r2SCAN+rVV10 with HSE06 band edges run on Y3Au3Bi4 (I-43d), Y on Au's site, in the growth that favours it most finished: formation energy with Fermi level at valence band top (charge +2) = 3.53 eV, formation energy with Fermi level at valence band top (charge +1) = 3.88 eV, formation energy with Fermi level at valence band top (charge 0) = 4.44 eV, formation energy with Fermi level at valence band top (charge -1) = 5.26 eV, formation energy with Fermi level at valence band top (charge -2) = 6.41 eV
r2SCAN+rVV10 with HSE06 band edges run on ScCuSb₂S₅ (No. 36), Sc on the Cu site (Sc_{Cu}), defect formation energy minimized over growth conditions finished: formation energy with Fermi level at valence band top (charge +1) = 1.48 eV, formation energy with Fermi level at valence band top (charge 0) = 2.77 eV, formation energy with Fermi level at valence band top (charge -1) = 4.35 eV, formation energy with Fermi level at valence band top (charge -2) = 5.64 eV, formation energy with Fermi level at valence band top (charge -3) = 7.06 eV, formation energy with Fermi level at valence band top (charge -4) = 8.65 eV
r2SCAN with HSE06 band edges run on ordered Hf₀.₅Ti₀.₅O₂ (No. 88), F substituting for O (F_{O}), defect formation energy minimized over growth conditions (remark: further charges may be stable) finished: formation energy with Fermi level at valence band top (charge +1) = -3.55 eV, formation energy with Fermi level at valence band top (charge 0) = 0.24 eV
r2SCAN+rVV10 with HSE06 band edges run on AgGaTe2 (I-42d), Mg on Ga's site, in the growth that favours it most finished: formation energy with Fermi level at valence band top (charge 0) = 0.75 eV, formation energy with Fermi level at valence band top (charge -1) = 0.79 eV
r2SCAN with HSE06 band edges run on HgAg₂SiS₄ (No. 31), Si vacancy (V_{Si}), defect formation energy minimized over growth conditions (remark: further charges may be stable) finished: formation energy with Fermi level at valence band top (charge -3) = 5.43 eV, formation energy with Fermi level at valence band top (charge -4) = 7.02 eV
r2SCAN+rVV10 with HSE06 band edges run on SiSeS (No. 14), Al substituting for Si (Al_{Si}), defect formation energy minimized over growth conditions finished: formation energy with Fermi level at valence band top (charge +3) = 1.02 eV, formation energy with Fermi level at valence band top (charge +1) = 0.82 eV, formation energy with Fermi level at valence band top (charge 0) = 0.95 eV, formation energy with Fermi level at valence band top (charge -1) = 2.03 eV
r2SCAN with HSE06 band edges run on Nb₂ZrZnO₈ (No. 3), N substituting for O (N_{O}), 2e position (0.28, 0.8, 0.81), grown under conditions most conducive to this defect (remark: further charges may be stable) finished: formation energy with Fermi level at valence band top (charge +3) = -3.01 eV, formation energy with Fermi level at valence band top (charge +2) = -1.16 eV, formation energy with Fermi level at valence band top (charge +1) = 0.58 eV, formation energy with Fermi level at valence band top (charge 0) = 2.48 eV, formation energy with Fermi level at valence band top (charge -1) = 4.54 eV
r2SCAN with HSE06 band edges run on InScO₃ (No. 148), N substituting for O (N_{O}), defect formation energy minimized over growth conditions (remark: further charges may be stable) finished: formation energy with Fermi level at valence band top (charge +3) = -1.44 eV, formation energy with Fermi level at valence band top (charge +1) = 1.85 eV, formation energy with Fermi level at valence band top (charge 0) = 3.13 eV, formation energy with Fermi level at valence band top (charge -1) = 5.45 eV
r2SCAN with HSE06 band edges run on Cu₄SiP₈ (No. 88), Se substituting for P (Se_{P}), Wyckoff site 16f, x = 0.09, y = 0.14, z = 0.37, optimal growth conditions for forming this defect finished: formation energy with Fermi level at valence band top (charge +1) = 0.11 eV, formation energy with Fermi level at valence band top (charge 0) = 1.43 eV, formation energy with Fermi level at valence band top (charge -1) = 2.98 eV
r2SCAN with HSE06 band edges run on 4H-SiC, Hf substituting for Si (Hf_{Si}), Wyckoff 2a (0, 0, 0), at the chemical potential limit that most favors the defect finished: formation energy with Fermi level at valence band top (charge 0) = 3.04 eV, formation energy with Fermi level at valence band top (charge -1) = 6.62 eV
r2SCAN with HSE06 band edges run on double perovskite PtZnLa₂O₆, Fe substituting for Zn (Fe_{Zn}), defect formation energy minimized over growth conditions (remark: further charges may be stable) finished: formation energy with Fermi level at valence band top (charge 0) = 0.98 eV, formation energy with Fermi level at valence band top (charge -1) = 3.86 eV, formation energy with Fermi level at valence band top (charge -2) = 6.73 eV
r2SCAN with HSE06 band edges run on Sn₂Lu₂O₇ (No. 227), N substituting for O (N_{O}), Wyckoff site 48f, x = 0.41, y = 0.12, z = 0.12, optimal growth conditions for forming this defect finished: formation energy with Fermi level at valence band top (charge +2) = 0.92 eV, formation energy with Fermi level at valence band top (charge +1) = 2.06 eV, formation energy with Fermi level at valence band top (charge 0) = 3.26 eV, formation energy with Fermi level at valence band top (charge -1) = 5.24 eV